The (010) surface of Pb5S4Te in C2/m (8.6 Å film) was studied in DFT (PBE), where its surface energy γ equals 0.21 J/m^2.